At the r2SCAN level, Au1 Cu1 Sn2 (P-3m1) shows a unit cell volume of 82.64 Å³ and a number of atoms in the cell of 4. At the OFR2 level, Au1 Ni2 Si1 (P4/mmm) shows a unit cell volume of 49.32 Å³ and a number of atoms in the cell of 4. According to r2SCAN, Bi1 C2 Zr3 (P63/mmc) has a volume of the unit cell of 202.1 Å³ and a number of formula units Z of 2. According to MACE-MPA-0 (machine-learned potential), Ba6ZrSe5S3 (Fmm2) has a unit-cell volume (Z = 4) of 2173 Å³.